1. interface of SiSn (Sn fraction 0.125) with SiGe (Ge fraction 0.4375) grown on Ge(001): HSE06 with spin–orbit coupling calculated bandgap of Si0.5625Ge0.4375 0.640 eV